Computed values

Cu2US4 [Imma]
functional: r2SCAN
D(EF) with spin-orbit interaction: 0.48 per eV per atom

Fe₇Ti₅O₁₈ [No. 1]
functional: r²SCAN+U
NN Ti–O separation: 1.86 angstrom
NN Fe–O separation: 1.94 angstrom

K3MnN3 [C2/m]
functional: r2SCAN
electron effective mass: 3.20 mₑ

Y₆C₃Te₂ [No. 12], V_Te⁰ defect, Te-rich limit
functional: r2SCAN
formation energy of the unrelaxed defect: 3.76 eV
change in net magnetisation: 0.9 Bohr magnetons

La₄GeTe₃ [No. 65]
functional: r²SCAN+rVV10
modulus of elasticity in shear: 31.9 GPa
modulus of elasticity: 81.1 GPa
transverse contraction ratio: 0.27
calculated density: 6.33 g/cc
bulk modulus: 59.2 GPa
universal elastic anisotropy (AU): 2.1

KBe₂VF₈ [No. 148]
functional: HSE06
maximum absolute local magnetic moment on V (atomic-sphere integration): 1.56 Bohr magnetons

Pt₄ZrS₅Se₅ [No. 156]
functional: r2SCAN
calculated E_gap: 0.19 eV

HgGa4P4Te [R3m]
functional: BLYP
average DOS within approximately ±0.2 eV of the Fermi level: 0.065 states/eV per atom

Ti₄AgIn [No. 65]
functional: r2SCAN
remark: metallic, and in good metals electrons carry most of the heat
B/G: 2.86
vl: 4.98 km s⁻¹
transverse elastic wave velocity vt: 2.43 km s⁻¹
average acoustic velocity: 2.73 km s⁻¹
Debye temperature (ΘD): 312 K
glass limit of κ_lat: 0.80 W/m·K

PbCdSe₂ [No. 186], -4.5% strain applied along the [11-20] axis
functional: r2SCAN
unit-cell edge length a: 4.280 angstrom
lattice parameter c: 15.70 angstrom
calculated density: 6.605 g/cc
mean distance to the closest neighbouring atom: 2.710 angstrom
minimum first-shell distance around Cd: 2.658 angstrom
maximum distance from Cd to its first-shell neighbors: 2.674 angstrom

V₂Ir₃Zn [No. 123]
functional: r2SCAN
logarithmic volume derivative of the magnetic moment: 2.91
bulk modulus: 252 GPa

Mg5PtAu6 [Immm]
functional: r2SCAN
optical absorption per unit volume of a small spherical particle in water between 400 and 700 nm: 16 μm²/μm³
optical absorption per unit volume of a small spherical particle in water between 700 and 1350 nm: 2.5 μm²/μm³

SrAu₃ [No. 166], constrained to the SrZn₃ lattice
functional: PBEsol
average DOS within approximately ±0.2 eV of the Fermi level: 0.261 states/eV per atom
average vF: 7.733 10⁵ m/s
free-carrier plasma energy averaged over all directions: 4.645 eV
Drude plasma frequency for light polarized in the basal plane: 5.331 eV
ωp ∥ c: 2.808 eV
orientationally averaged ρλ figure of merit: 20.58 10⁻¹⁶ Ω m²

Zn2Si2As3P [C2]
functional: HSE06
calculated E_gap: 1.79 eV

Sc2Pd6B [P4/mmm]
functional: r2SCAN
ħω_p (intraband, unscreened): 3.02 eV
minimum unscreened ħω_p over polarizations: 2.02 eV
solar absorptance αs (opaque): 44 %
fraction of daylight transmitted by a 10-nm-thick film: 15 %
spectral extent of optical hyperbolicity: 0.00 eV
avg. Im ε_inter for λ from 800 to 2500 nm: 23

Cu2ZrSe3 [C2/m], electrons
functional: r²SCAN + spin-orbit coupling
remark: The undoped crystal's own electrons and holes change the coefficient by 10 μV/K or more up to 10¹⁸ per cm³ at 600 K and up to 10¹⁹ at 900 K, and the second set's often at heavier doping and lower temperature too. Those values hang on the gap, and on giving electrons and holes the same relaxation time. r2SCAN usually makes a gap too narrow
S (900 K, doping 1e+18 cm⁻³): -135 uV/K
S (900 K, doping 1e+19 cm⁻³): -289 uV/K
S (900 K, doping 1e+20 cm⁻³): -247 uV/K
S (900 K, doping 1e+21 cm⁻³): -68 uV/K

YCo₂As₂ [No. 139]
functional: r2SCAN
yttrium 4d density of states at the Fermi energy per eV per yttrium atom: 0.31
cobalt 3d density of states at the Fermi energy per eV per cobalt atom: 0.44
arsenic 4s density of states at the Fermi energy per eV per arsenic atom: 0.018
arsenic 4p density of states at the Fermi energy per eV per arsenic atom: 0.14

OsSbSe [No. 14]
functional: r2SCAN
root-mean-square displacement of osmium atoms along a at 298 K: 0.051 angstrom
root-mean-square displacement of osmium atoms along b at 298 K: 0.050 angstrom
square root of the c-axis mean-square displacement (MSD) of Os at 298 K: 0.051 angstrom
root-mean-square displacement of antimony atoms along a at 298 K: 0.060 angstrom
root-mean-square displacement of antimony atoms along b at 298 K: 0.058 angstrom
square root of the c-axis mean-square displacement (MSD) of Sb at 298 K: 0.060 angstrom

Zn4Ta2O9 [P-1]
functional: r2SCAN
energy above the convex hull: 29 meV per atom
cohesive energy: 5.46 eV atom⁻¹
calculated density: 7.30 g/cc
formation energy per atom including spin-orbit coupling: -2.300 eV atom⁻¹

Sr₂CaZn₃Sn₄ [No. 115]
functional: r2SCAN
formation energy: -0.46 eV atom⁻¹

Ca2SmTaO6 [Pc]
functional: r2SCAN
m*_DOS (electrons): 5.2 mₑ
electron effective density of states (Nc) at 300 K: 3e+20 cm^-3
gap to the next-higher conduction band: 0.00 eV
valence-band hole effective mass: 6.9 mₑ
valence-band density-of-states effective mass: 14 mₑ
effective density of states at the valence band edge at 300 K: 1.3e+21 cm^-3

La2Cu3 [Cmcm], (010) surface
functional: the study of adsorption in HSE06+D4 (starting from r²SCAN's structures)
H adsorption energy (HSE06+D4): -0.68 eV

Sr₂AlVO₆ [No. 225]
functional: PBEsol
unit-cell edge length a: 7.578 angstrom
calculated density: 5.330 g/cc
mean distance to the closest neighbouring atom: 2.043 angstrom

BaZnSi [No. 194]
functional: r2SCAN
modulus of elasticity in shear: 34.1 GPa
modulus of elasticity: 82.8 GPa
transverse contraction ratio: 0.21
calculated density: 4.76 g/cc
bulk modulus: 48.1 GPa
universal elastic anisotropy (AU): 0.11